An O monovacancy in Ca2TiO4 (Pnma) (Wyckoff 4c, x = 0.05, y = 0.25, z = 0.72, in the chemical potential limit that most favors the defect) was studied in r²SCAN with HSE06 band edges (remark: further charges may be stable), where its formation energy with Fermi level in mid gap equals 0.49 eV. F on O's site in Mg3ZnO4 (Pm-3m) (site 3d at 0.5 0 0, in the growth that favours it most) was studied in r²SCAN with HSE06 band edges, where its formation energy with Fermi level in mid gap equals 0.46 eV. Within r²SCAN with HSE06 band edges, a Rh monovacancy in RhGeTe (Pbca) (in the growth regime where the defect forms most readily) is found to have a formation energy with Fermi level in mid gap of 2.01 eV. The O self-interstitial in Sr3MgPtO6 (R-3c) (in the growth regime where the defect forms most readily) was studied in r²SCAN with HSE06 band edges (remark: further charges may be stable), where its formation energy with Fermi level in mid gap equals 2.29 eV. Within r²SCAN+rVV10 with HSE06 band edges, substitutional P on the N site in C6H3N2SBr (P-1) (Wyckoff position 2i (0.36, 0.05, 0.69), chemical potentials set by the decomposition products) is found to have a formation energy with Fermi level in mid gap of 1.83 eV. Within r²SCAN+rVV10 with HSE06 band edges, interstitial H in Ba2AgSb (Fm-3m) (in the growth that favours it most) is found to have a formation energy with Fermi level in mid gap of 1.15 eV. An O monovacancy in Li2HfO3 (C2/c) (Wyckoff position 8f (0.23, 0.42, 0.51), at the chemical potential limit most favorable to the defect) was studied in r²SCAN with HSE06 band edges, where its formation energy with Fermi level in mid gap equals -0.92 eV. Substitutional Si on the As site in Ba2Sr3As4 (P21/c) (site 4e, (x, y, z) = (0.0, 0.11, 0.61), μ limit with the lowest defect E_form) was studied in r²SCAN+rVV10 with HSE06 band edges, where its formation energy with Fermi level in mid gap equals 0.48 eV. Within r²SCAN with HSE06 band edges, a Ge-on-Mg antisite defect in olivine-type Mg2GeS4 (4a site (0, 0, 0), most favorable growth conditions for the defect) (remark: further charges may be stable) is found to have a formation energy with Fermi level in mid gap of 0.61 eV. Substitutional Br on the Se site in Tl3VSe4 (I-43m) (in the growth regime where the defect forms most readily) was studied in r²SCAN+rVV10 with HSE06 band edges, where its formation energy with Fermi level in mid gap equals 0.64 eV. Within r²SCAN with HSE06 band edges, substitutional Mg on the Cu site in SrCuSeF (P4/nmm) (in the growth regime where the defect forms most readily) is found to have a formation energy with Fermi level in mid gap of 1.96 eV. Within r²SCAN with HSE06 band edges, La on Hg's site in HgCd2O3 (R-3m) (in equilibrium with the phases into which the crystal would decompose) (remark: further charges may be stable) is found to have a formation energy with Fermi level in mid gap of 2.90 eV. Substitutional Al on the Mg site in CuMg2GaS4 (I-42m) (in the growth regime where the defect forms most readily) was studied in r²SCAN with HSE06 band edges (remark: further charges may be stable), where its formation energy with Fermi level in mid gap equals 0.09 eV. Within r²SCAN with HSE06 band edges, C on Si's site in TiFeRuSi (F-43m) (in the growth that favours it most) is found to have a formation energy with Fermi level in mid gap of 5.19 eV. Within r²SCAN+rVV10 with HSE06 band edges, Cd vacancy in MgHg2Cd2Se5 (I-4m2) (in the growth that favours it most) is found to have a formation energy with Fermi level in mid gap of 1.79 eV. A Cu interstitial defect in zinkosite (ZnSO4) (in the growth regime where the defect forms most readily) was studied in r²SCAN with HSE06 band edges (remark: further charges may be stable; By its imaginary polar vibration the perfect crystal would distort at 0 K, and these numbers are for the undistorted form), where its formation energy with Fermi level in mid gap equals 1.43 eV. Substitutional C on the P site in ZnSnAsP (I212121) (in the growth regime where the defect forms most readily) was studied in r²SCAN with HSE06 band edges, where its formation energy with Fermi level in mid gap equals 2.40 eV. A Se monovacancy in Sc3In3ZrSe8 (R-3m) (Wyckoff position 18h (0.17, 0.83, 0.57), at the chemical potential limit most favourable to the defect) was studied in r²SCAN+rVV10 with HSE06 band edges (remark: further charges may be stable), where its formation energy with Fermi level in mid gap equals 2.27 eV. A substitutional O impurity in fibrous red P (Wyckoff position 2i (0.04, 0.1, 0.35), at the chemical potential limit that most favours the defect) was studied in r²SCAN+rVV10 with HSE06 band edges, where its formation energy with Fermi level in mid gap equals 1.80 eV. Within r²SCAN+rVV10 with HSE06 band edges, the P self-interstitial in Sr2ZnP2 (Cmc21) (in the growth regime where the defect forms most readily) (remark: further charges may be stable) is found to have a formation energy with Fermi level in mid gap of 1.30 eV.